First-principles data

According to DFT (r2SCAN), Mg2CrGa3 (Cmcm) has an electrons per atom (filled shells, Cr 3d) of 5.2, a band centre from the Fermi level (filled shells, Cr 3d) of -2.09 eV, an electrons per atom (filled shells, Ga 4s) of 1.2, a band centre from the Fermi level (filled shells, Ga 4s) of -6.61 eV, an electrons per atom (filled shells, Ga 4p) of 2.7 and a band centre from the Fermi level (filled shells, Ga 4p) of -3.57 eV.
At the r2SCAN+rVV10 level, NiCa₃Sr (#31) shows an electrons per atom (filled shells, Ni 3d) of 9.2 and a band centre from the Fermi level (filled shells, Ni 3d) of -1.61 eV.